DFT results

Crystal  Method  Remark  Result
Fm-3m Rh2P(110) on P42/mnm RuO2(100)  r2SCAN+rVV10  -  work of separation 1.78 J/m²; minimum atom–atom distance between film and substrate 1.67 Å; work function difference (film minus the substrate) -0.916 eV
I-42m Cu2HgSiTe4(001) on Fd-3m ZnRh2O4(100)  r2SCAN+rVV10  -  work of separation 1.61 J/m²; minimum atom–atom distance between film and substrate 1.85 Å; interfacial dipole shift -0.97 eV
I4/mmm Pt2Si(100) on Fm-3m Ir(100), fit 4  r2SCAN+rVV10  -  work of separation 4.21 J/m²; minimum atom–atom distance between film and substrate 2.35 Å; work function difference (film minus the substrate) -0.331 eV
I-42d ZnSnP2(100) on F-43m AlP(100), fit 2  r2SCAN+rVV10  -  work of separation 2.61 J/m²; d_min across the interface 2.34 Å; potential step due to the interface dipole -0.69 eV
cubic YZn (100)/polar orthorhombic ZrO₂ (100)  r2SCAN+rVV10  this method failed a lab check: work of separation  work of separation 2.96 J/m²
cubic NbC (100)/hexagonal C (0001)  r2SCAN+rVV10  -  work of separation 0.503 J/m²; minimum atom–atom distance between film and substrate 3.21 Å; work function difference (film minus the substrate) -0.630 eV
P63/mmc MoS2(0001) on 4H SiC(0001)A  r2SCAN+rVV10  -  work of separation 1.12 J/m²; d_min across the interface 2.35 Å; potential step due to the interface dipole 1.21 eV
monoclinic HfZrO₄ (102̄) [ferroelectric hafnia (210)]/monoclinic ScAl₃N₄ (010) [wurtzite (11-20)]  r2SCAN+rVV10  -  work of separation 2.04 J/m²; minimum atom–atom distance between film and substrate 1.80 Å; interfacial dipole shift 0.22 eV
rhombohedral RbSmSe₂ (101̄4)/hexagonal MoTe₂ (0001)  r2SCAN+rVV10  -  work of separation 0.320 J/m²; minimum atom–atom distance between film and substrate 3.71 Å; interfacial dipole shift -0.267 eV
P63/mmc LiNbO2(0001) on Fm-3m LiF(100)  r2SCAN+rVV10  -  work of separation 0.746 J/m²; minimum atom–atom distance between film and substrate 1.75 Å; interfacial dipole shift -1.10 eV
tetragonal MgH₂ (100)/tetragonal SnO₂ (110)  r2SCAN+rVV10  -  work of separation 1.67 J/m²; minimum atom–atom distance between film and substrate 1.77 Å; interfacial dipole shift -0.672 eV
monoclinic Nb₂Se₃ (101̄)/orthorhombic Cu₂SnTe₃ (010)  r2SCAN+rVV10  -  work of separation 0.29 J/m²; minimum atom–atom distance between film and substrate 2.63 Å; work function difference (film minus the substrate) 0.31 eV
Fm-3m Al(111) on P-62m Pd2Ge(10-10), fit 2  r2SCAN+rVV10  -  work of separation 2.91 J/m²; minimum atom–atom distance between film and substrate 2.41 Å; work function difference (film minus the substrate) -0.540 eV
trigonal SrZn₂As₂ (0001)/trigonal HfS₂ (0001)  r2SCAN+rVV10  -  work of separation 0.36 J/m²; minimum atom–atom distance between film and substrate 2.66 Å; interfacial dipole shift -0.54 eV
Fm-3m YP(100) on Fm-3m NdSe(100)  r2SCAN+rVV10  -  work of separation 0.94 J/m²; minimum atom–atom distance between film and substrate 2.95 Å; work function difference (film minus the substrate) 1.52 eV
cubic CaTe (100)/cubic InSb (100), coincidence cell 2  r2SCAN+rVV10  -  work of separation 0.704 J/m²; minimum atom–atom distance between film and substrate 3.19 Å; interfacial dipole shift -0.856 eV
P42/mnm CoGa3(001) on P4/nmm BiOCl(001)  r2SCAN+rVV10  this method failed a lab check: work of separation  work of separation 0.37 J/m²
orthorhombic Ca₂Ge (100)/TiO₂ (100) (P4₂/mnm)  r2SCAN+rVV10  -  work of separation 1.40 J/m²; minimum atom–atom distance between film and substrate 2.26 Å; interfacial dipole shift -2.86 eV
hexagonal WSe₂ (0001)/rhombohedral Bi₂Se₃ (0001)  r2SCAN+rVV10  -  work of separation 0.28 J/m²; minimum atom–atom distance between film and substrate 3.48 Å
antifluorite Na₂Te (111)/monoclinic TiS₃ (001)  r2SCAN+rVV10  -  work of separation 0.31 J/m²; minimum atom–atom distance between film and substrate 2.87 Å; interfacial dipole shift -1.12 eV
Fm-3m Au(111) on P3121 GaAsO4(0001), fit 3  r2SCAN+rVV10  this method failed a lab check: work of separation  work of separation 0.897 J/m²
α-Co₂Si (001)/rhombohedral YOF (0001), coincidence cell 2  r2SCAN+rVV10  this method failed a lab check: work of separation  work of separation 0.468 J/m²
monoclinic Cu₆Sn₅ (110)/hexagonal WC (101̄0)  r2SCAN+rVV10  -  work of separation 2.49 J/m²; minimum atom–atom distance between film and substrate 2.05 Å; work function difference (film minus the substrate) -1.05 eV
trigonal Sc₂C (0001)/orthorhombic Bi₂MoO₆ (110)  r2SCAN+rVV10  this method failed a lab check: work of separation  work of separation 4.49 J/m²